First-principles data

1. Ba6Pd2PtAg (R3): r²SCAN DOS at E$_F$ 0.64 per eV per atom